Simulation summary

Ca2MgNBi in P4/mmm, tetragonal
functional: PET-OMAD-S (machine-learned potential)
unit cell volume: 103.9 Å³
number of atoms in the cell: 5